Computed values

## Ba2CoTeO6 (Fm-3m)
r2SCAN+U results
absolute value of the spin moment μS at the Co site (SOC included): 2.63 μ_B

## FeAuZn6 (P4/mmm)
DFT (r2SCAN) results
absolute value of the spin moment μS at the Fe site (SOC included): 2.65 μ_B

## Ba2InMnTe5 (Cmc21, orthorhombic)
r2SCAN+rVV10 results
absolute value of the spin moment μS at the Mn site (SOC included): 4.23 μ_B
net spin magnetic moment including spin–orbit interaction: 4.09 μB per formula unit

## AlCo4Hf (F-43m, cubic)
DFT (r2SCAN) results
absolute value of the spin moment μS at the Hf site (SOC included): 0.27 μ_B
absolute value of the spin moment μS at the Co site (SOC included): 1.55 μ_B
net spin magnetic moment including spin–orbit interaction: 5.34 μB per formula unit

## 6H-Al3Pu
DFT (r2SCAN) results
absolute value of the spin moment μS at the Pu site (SOC included): 4.67 μ_B

## N8Na4Pu3W (C2/m, monoclinic)
DFT (r2SCAN) results
absolute value of the spin moment μS at the N site (SOC included): 0.15 μ_B
net spin magnetic moment including spin–orbit interaction: 9.57 μB per formula unit

## Bi2RhY (P4/nmm, tetragonal)
r2SCAN+rVV10 results
absolute value of the spin moment μS at the Rh site (SOC included): 0.45 μ_B
net spin magnetic moment including spin–orbit interaction: 0.48 μB per formula unit

## B2CrW (I41md, tetragonal)
DFT (r2SCAN) results
absolute value of the spin moment μS at the Cr site (SOC included): 1.12 μ_B

## BaSbSc (I4/mmm, tetragonal)
r2SCAN+rVV10 results
absolute value of the spin moment μS at the Sc site (SOC included): 0.49 μ_B
net spin magnetic moment including spin–orbit interaction: 0.88 μB per formula unit

## U2IrC2 (I4/mmm)
DFT (r2SCAN) results
absolute value of the spin moment μS at the U site (SOC included): 1.01 μ_B
absolute value of the spin moment μS at the Ir site (SOC included): 0.18 μ_B
net spin magnetic moment including spin–orbit interaction: 2.41 μB per formula unit

## VAu6In (P4/mmm)
DFT (r2SCAN) results
absolute value of the spin moment μS at the V site (SOC included): 2.64 μ_B

## IrNi5Rh4 (C2/m, monoclinic)
DFT (r2SCAN) results
absolute value of the spin moment μS at the Ni site (SOC included): 0.89 μ_B
absolute value of the spin moment μS at the Rh site (SOC included): 0.63 μ_B
absolute value of the spin moment μS at the Ir site (SOC included): 0.46 μ_B
net spin magnetic moment including spin–orbit interaction: 7.06 μB per formula unit

## Fe5Pt3 (C2/m, monoclinic)
DFT (r2SCAN) results
absolute value of the spin moment μS at the Fe site (SOC included): 3.17 μ_B
absolute value of the spin moment μS at the Pt site (SOC included): 0.40 μ_B
net spin magnetic moment including spin–orbit interaction: 16.42 μB per formula unit

## Cl9Cs3NpTl2 (P-3m1, trigonal)
r2SCAN+U results
absolute value of the spin moment μS at the Np site (SOC included): 2.75 μ_B

## CoF6SnZn (P312, trigonal)
r2SCAN+U results
absolute value of the spin moment μS at the Co site (SOC included): 2.64 μ_B

## FePt2 (I41/amd, tetragonal)
DFT (r2SCAN) results
absolute value of the spin moment μS at the Fe site (SOC included): 3.40 μ_B
absolute value of the spin moment μS at the Pt site (SOC included): 0.37 μ_B
net spin magnetic moment including spin–orbit interaction: 4.01 μB per formula unit